Computed values

When BaZn3(BO3)2F2 [P-3, No. 147] is calculated with r²SCAN, the average phonon frequency of the Ba atoms is 87 1/cm, the average phonon frequency of the Zn atoms is 188 1/cm, the average phonon frequency of the B atoms is 898 1/cm, the average phonon frequency of the O atoms is 507 1/cm and the average phonon frequency of the F atoms is 241 1/cm. We ran r²SCAN on SrO2 [C2/c, No. 15] and found that its average phonon frequency of the Sr atoms is 145 1/cm and its average phonon frequency of the O atoms is 363 1/cm. We ran r²SCAN+rVV10 on NiMnFeS3 [P21/m, No. 11] and found that its average phonon frequency of the Ni atoms is 170 1/cm, its average phonon frequency of the Mn atoms is 171 1/cm, its average phonon frequency of the Fe atoms is 202 1/cm and its average phonon frequency of the S atoms is 240 1/cm. We ran r²SCAN on LiMg(NH3)2(BH4)3 [P63/m, No. 176] and found that its average phonon frequency of the Li atoms is 216 1/cm, its average phonon frequency of the Mg atoms is 257 1/cm, its average phonon frequency of the B atoms is 566 1/cm, its average phonon frequency of the N atoms is 535 1/cm and its average phonon frequency of the H atoms is 1440 1/cm.